| formula | space group | functional | E_hull [meV/atom] | cohesive energy [eV per atom] | mass density [g cm⁻³] |
|---|---|---|---|---|---|
| Ba(O2)5 | P4/mmm | r2SCAN+rVV10 | 189 | 3.24 | 2.55 |